Calculated properties

PbSnBi2 in R3m by MACE-MPA-0 (machine-learned potential) (remark: doubtful: it relaxed to a cell whose proportions differ from the given one's by over 8%) -> conventional cell volume (hexagonal axes) 419.7 Å³, number of atoms in the cell 12, volume per atom 34.97 Å³